DFT results

Formula; Space group; Case; Method; Result
SrC2; P42/mnm; -; evGW@r2SCAN; calculated direct band gap 5.549 eV
Ti0.625Zr0.375O2; Pbca; random alloy; r2SCAN meta-GGA; "energy of mixing 22.6 meV atom⁻¹; regular solution parameter Ω 0.289 eV per shared site; theoretical density 4.56 g/cm3; relative excess volume V^E/V_Vegard 0.1 %"